Q: What does r2SCAN meta-GGA give for the (11-20) La3FeAlS7 surface [P63] (La termination above La, from the bulk band edges)?
A: The surface ionization energy is 3.43 eV.

Q: What does r2SCAN meta-GGA give for EuRhAl4Si2 [P4/mmm]?
A: The wavelength (dip in reflectance) is 400 nm and the reflectance (dip in reflectance) is 48 %.

Task: estimate the r2SCAN meta-GGA result for La2Pd4AlSi3 [P-4m2].
Answer: formation energy -0.95 eV/atom

Q: What does r2SCAN meta-GGA give for CaMg2Au2Zn2 [R-3m]?
A: The states at Fermi level with spin-orbit coupling is 0.44 per eV per atom.

Task: estimate the r2SCAN+rVV10 result for Sr3SnN [Pm-3m].
Answer: colour CIELAB (L*) 51, colour CIELAB (a*) -5, colour CIELAB (b*) -11 and colour CIELAB (C*) 12

Q: What does r2SCAN+rVV10 give for ZrW2(110) [Fd-3m]/ZnS(110) [F-43m]?
A: The shortest distance across is 2.35 Å and the interface dipole is -0.0799 eV.

Task: estimate the r2SCAN meta-GGA result for Sr2Pd3AuZn4 [P-4m2].
Answer: mean Bader charge (Sr) 1.43 e, mean Bader charge (Pd) -0.87 e, mean Bader charge (Au) -0.86 e and mean Bader charge (Zn) 0.15 e

Task: estimate the SCAN result for half-Heusler ZrRhBi.
Answer: theoretical band gap 1.24 eV

Q: What does r2SCAN+rVV10 give for Tl2Ge2S5 [C2/c]?
A: The electrons per atom (filled shells, Tl 6s) is 1.9, the band centre from the valence band top (filled shells, Tl 6s) is -3.77 eV, the electrons per atom (filled shells, Tl 6p) is 0.9, the electrons per atom (filled shells, Ge 4s) is 1.2, the band centre from the valence band top (filled shells, Ge 4s) is -10.28 eV and the electrons per atom (filled shells, Ge 4p) is 2.2.

Q: What does r2SCAN+rVV10 give for C8H9F8N4NiSb [P4/nmm]?
A: The gap slope with pressure is -125 meV/GPa, the theoretical gap slope with log volume is 5.37 eV, the theoretical least direct gap slope with log volume is 5.50 eV, the log moment slope with log volume is -0.22 and the hydrostatic bulk modulus is 42.8 GPa.

Task: estimate the DD-RSH-CAM result for Pt on Ta's site in B-Ta2O5 [C2/c] (remark: further charges may be stable).
Answer: emission width at 300 K (electron capture at charge 0) 0.73 eV

Task: estimate the r2SCAN with HSE06 band edges result for Li on Be's site in Be2GeSiAs4 [I-4] (site 2c at 0 0.5 0.25).
Answer: transition level above valence band (0/-1) 0.04 eV and transition level below conduction band (0/-1) 1.21 eV

Task: estimate the r2SCAN+D3(BJ)-ATM result for a neutral Au-on-P antisite in Ba6PtAu2P [R3] (40-atom cell).
Answer: density of states within about 0.4 eV of the Fermi level 0.686 states/eV per atom

Task: estimate the PET-MAD-S 1.6 (machine-learned potential) result for WIn2PO8 [Cmmm].
Answer: lowest optical phonon at the zone centre (negative if imaginary) 104.6 cm⁻¹

Task: estimate the GGA-PBEsol result for the (110) surface of MgPd5Al4 [P4/mmm] (8.6 Å film).
Answer: work function 4.63 eV

Task: estimate the r2SCAN meta-GGA result for YMoN3 [P21/m].
Answer: electrons per atom (filled shells, Y 4d) 1.3, band centre from the valence band top (filled shells, Y 4d) -2.66 eV, electrons per atom (filled shells, Mo 4d) 3.7, band centre from the valence band top (filled shells, Mo 4d) -3.90 eV, electrons per atom (filled shells, N 2p) 4.0 and band centre from the valence band top (filled shells, N 2p) -2.46 eV

Q: What does GGA-PBEsol give for NbRuSi [P4/nmm] (in the NbCoSi lattice)?
A: The resistivity times mean free path, ρλ (along c) is 18.17 10⁻¹⁶ Ω m².

Task: estimate the r2SCAN meta-GGA result for LaMn3Si2 [C2/m].
Answer: shear modulus 56.0 GPa, Young's modulus 136 GPa, Poisson ratio 0.22, density 5.52 g/cm³, hydrostatic bulk modulus 79.9 GPa and universal anisotropy index 0.39

Q: What does r2SCAN meta-GGA give for GdMgNi4 [F-43m]?
A: The net magnetic moment is 1.06 μB/atom.

Task: estimate the GGA-PBEsol result for rhombohedral tetraaluminium tricarbide (-1.5% [1-100] uniaxial strain, lateral dimensions fixed).
Answer: theoretical smallest direct gap 1.924 eV

Q: What does DFT-LDA give for Ti2Ag3Al3 [Pmmm] (remark: doubtful: it includes the strain energy of another functional's geometry)?
A: The formation energy is -0.20 eV/atom.

Q: What does HSE06 hybrid DFT give for Ca8H2As4O [I4/mmm]?
A: The theoretical band gap is 1.86 eV.

Task: estimate the r2SCAN meta-GGA result for the (105) surface of CaCoNiSi2 [I-4m2].
Answer: surface energy 1.47 J/m2

Q: What does HSE06 hybrid DFT give for the (1 0 1) Ca3As4 surface [Fdd2] (As termination above As and 2 Ca, from the bulk band edges)?
A: The surface electron affinity is 3.13 eV.